Calculated properties

1. amorphous Ho2O3 on an InP substrate: r2SCAN with hybrid band edges (remark: a learned potential made the glass; this method failed its lab check; 4f levels left out) conduction-edge offset (Ho2O3 minus InP) 1.942 eV, valence-edge offset (barrier for holes from InP into Ho2O3) 1.973 eV
2. InAl3P2As2 in Cm: SCAN+rVV10 formation energy per atom -0.6 eV per atom